Calculated properties

## Nb₃B₄(001) on a GaP(110) substrate
r²SCAN+rVV10 results
remark: this method failed a lab check: work of separation
work of separation: 3.02 J/m²

## trigonal Ge1 S1 Sb4 Te6 [#164]
r²SCAN+rVV10 results
shear modulus: 22.2 GPa
Young's modulus: 54.8 GPa
Poisson ratio: 0.23
density: 6.16 g/cm³
hydrostatic bulk modulus: 31.5 GPa
universal anisotropy index: 1.4